Simulation summary

| Crystal | Space group | Functional | Remark | Result |
|---|---|---|---|---|
| YFe$_{2}$ | Fd-3m | SevenNet-0 (machine-learned potential) | - | volume of the conventional unit cell (Z = 8) 389.1 Å³; volume per atom 16.21 Å³ |
| NaReN$_{2}$ | P6$_{3}$/mmc | r2SCAN meta-GGA | - | volume of the conventional unit cell 83.44 Å³; number of atoms in the cell 8 |
| CsCl-type LiAg | Pm-3m | r2SCAN meta-GGA | - | volume of the conventional unit cell (2 atoms) 30.85 Å³ |
| Bi$_{2}$O$_{2}$Te | I4/mmm | DFT (PBEsol) | - | volume of the conventional unit cell 198.7 Å³; number of formula units Z 2 |
| Be$_{3}$Mn$_{4}$Si$_{3}$O$_{12}$Se | P-43n | PET-OMat-S (machine-learned potential) | not the ground state | volume of the conventional unit cell 602.8 Å³; number of formula units Z 2 |
| TiCu$_{2}$Zn | Fm-3m | r2SCAN+rVV10 | - | volume of the conventional unit cell (Z = 4) 206.6 Å³ |
| Ti$_{3}$NbCN$_{3}$ | P4mm | r2SCAN meta-GGA | - | volume of the conventional unit cell 79.84 Å³; number of atoms in the cell 8 |
| BaZrWO$_{6}$ | P6$_{3}$22 | r2SCAN meta-GGA | - | volume of the conventional unit cell 286.0 Å³; number of atoms in the cell 18 |